HSEsol gives As2Cu2Sr [I4/mmm, tetragonal] a unit cell volume (10 atoms) of 183.3 Å³.